DFT results

[DFT-PBEsol] PZT 50/50 [I4mm, #107]: unit-cell volume (20 atoms) = 266.6 Å³
[AM05] gadolinium calcium oxyborate [Cm, #8]: unit-cell volume (Z = 2) = 448.6 Å³, volume per atom = 12.46 Å³
[DFT (r2SCAN)] Zr5Sn4 [P63/mcm]: volume of the unit cell (Z = 2) = 402.3 Å³
[DFT (r2SCAN)] EuIr₂P₂ [P4/nmm, #129]: conventional cell volume = 165.0 Å³, number of atoms in the cell = 10
[PET-OMATPES (a learned potential that was trained on r²SCAN), at its own relaxed structure and not DFT's] AlB2-type chromium diboride [P6/mmm, #191]: volume of the unit cell = 23.64 Å³, number of formula units Z = 1
[DFT (r2SCAN)] AlC₂N₂Ti₃ [P3m1, #156]: unit-cell volume = 90.38 Å³, number of atoms in the cell = 8
[r²SCAN+rVV10] AlH₆LiRb₂ [P3̄m1, #164]: conventional cell volume (Z = 1) = 141.9 Å³
[DFT-PBEsol] S₄TaV [P2/c, #13]: unit cell volume (12 atoms) = 208.9 Å³, volume per atom = 17.41 Å³
[DFT (LDA)] HgMgSe₂ [R3m, #160]: cell volume (hexagonal axes) = 323.1 Å³, number of atoms in the cell = 12
[rev-vdW-DF2] AlRh₂Sc [Fm3̄m, #225]: unit cell volume = 237.2 Å³, number of atoms in the cell = 16
[DFT (r2SCAN)] V4W5 [I4/mmm]: unit cell volume (18 atoms) = 263.6 Å³
[DFT (r2SCAN)] O₈SbSn₃ [Immm, #71]: volume of the unit cell = 299.3 Å³, number of formula units Z = 2